First-principles data

Within r2SCAN with HSE06 band edges, crystalline HfTiC2 on an amorphous Al2O3 substrate (remark: a learned potential made the glass; doubtful) is found to have a p-type Schottky barrier of 3.717 eV.
Within r2SCAN with hybrid band edges, the interface between amorphous Sc0.7La0.3O1.5 and 4H-SiC (remark: a learned potential made the glass) is found to have a valence-band offset ΔE_v (barrier for holes) of 2.105 eV.